## SiC3H9Cl (P2_1/m, monoclinic)
r2SCAN+rVV10 results
conduction-band effective mass: 0.55 m_0

## Ag2AuCl8Np (P-1, triclinic)
r2SCAN+rVV10 results
conduction-band effective mass: 11.00 m_0

## Ca2Cs2O9Si3 (Pc, monoclinic)
r2SCAN results
conduction-band effective mass: 0.49 m_0

## Cd2SSe2Zn (Cmc2_1, orthorhombic)
r2SCAN+rVV10 results
conduction-band effective mass: 0.14 m_0

## CsAlS2 (C2/c)
PBEsol+D3(BJ) results
conduction-band effective mass: 0.31 m_0

## BaTaO2N (P4/mmm)
r2SCAN results
conduction-band effective mass: 0.45 m_0

## FeMgO4Sn (Imma, orthorhombic)
r2SCAN+U results
conduction-band effective mass: 0.36 m_0

## Ba2GaO6Ta (R-3m, rhombohedral)
r2SCAN results
conduction-band effective mass: 1.60 m_0

## niobium pentafluoride (P4/n, tetragonal), external pressure of 1.5 GPa
HSE06+D3 results
conduction-band effective mass: 2.88 m_0

## Ba2MoO8W (I-4, tetragonal)
r2SCAN results
conduction-band effective mass: 4.60 m_0

## La2S4Zn (P2_1/m, monoclinic)
r2SCAN results
conduction-band effective mass: 0.48 m_0

## SrSnO3 (P21/c)
r2SCAN results
conduction-band effective mass: 0.36 m_0

## Pb3O4 (P21/c)
mBJ results
conduction-band effective mass: 1.03 m_0

## Br2Li4O (I4/mmm, tetragonal)
r2SCAN results
conduction-band effective mass: 0.45 m_0

## Bi2BrS4Sb (C2/m, monoclinic)
r2SCAN+rVV10 results
conduction-band effective mass: 0.18 m_0

## F8GeSr2 (C2/m, monoclinic)
PBEsol results
conduction-band effective mass: 0.71 m_0

## Al2Ir3Mn3Ta3Tl (Imm2, orthorhombic)
HSE06 results
remark: doubtful
conduction-band effective mass: 0.32 m_0

## F6MoNa2Tl (P2_1/c, monoclinic)
r2SCAN+U results
conduction-band effective mass: 0.91 m_0

## dry ice (carbon dioxide), uniaxially strained by -1.5% along [110]
HLE17 results
conduction-band effective mass: 0.83 m_0

## Cs3PuS8Y3 (R-3m, rhombohedral)
r2SCAN+rVV10 results
conduction-band effective mass: 10.00 m_0

## MgCdCl4 (C2/m)
r2SCAN+rVV10 results
conduction-band effective mass: 0.45 m_0

## PtSnSe4 (P2/m)
r2SCAN+rVV10 results
conduction-band effective mass: 0.59 m_0

## strontium germanate (P-1, triclinic)
r2SCAN results
conduction-band effective mass: 0.44 m_0

## BaLiNpTe3 (Cmcm, orthorhombic)
r2SCAN+rVV10 results
conduction-band effective mass: 0.47 m_0